{"formula": "K2Cu2PdCl6", "sg": "C2/m", "xc": "r2SCAN+rVV10 shifted to the HSE06 gap", "refractive index at 589 nm (along a)": 1.90, "refractive index at 589 nm (perpendicular to the ab plane)": 2.82, "refractive index at 589 nm (along b)": 3.88}
{"formula": "trigonal CoLaSeO₆", "sg": "P312, trigonal", "case": "at a temperature of 600 K", "xc": "r2SCAN+U", "lattice thermal conductivity within one 100 nm grain (a) [W/(m K)]": 4.6, "lattice thermal conductivity within one 100 nm grain (b) [W/(m K)]": 4.6, "lattice thermal conductivity within one 100 nm grain (c) [W/(m K)]": 3.1}
{"formula": "SrGa2Te4", "sg": "I422", "case": "holes", "xc": "r2SCAN+SOC", "remark": "The undoped crystal's own electrons and holes change the coefficient by 10 μV/K or more up to 10¹⁸ per cm³ at 600 K and up to 10¹⁹ at 900 K, and the second set's often at heavier doping and lower temperature too. Those values, of which some even have their sign reversed, hang on the gap, and on giving electrons and holes the same relaxation time. r2SCAN usually makes a gap too narrow. HSE06 gives these bands a gap of 0.71 eV", "Seebeck coefficient at 300 K (doping 1e+18 per cm³) [μV/K]": 439, "Seebeck coefficient at 300 K (doping 1e+19 per cm³) [μV/K]": 249, "Seebeck coefficient at 300 K (doping 1e+20 per cm³) [μV/K]": 103, "Seebeck coefficient at 300 K (doping 1e+21 per cm³) [μV/K]": 49}
{"formula": "tetragonal YTeF", "sg": "P4/nmm, tetragonal", "xc": "HSE06 hybrid DFT", "calculated band gap [eV]": 1.70}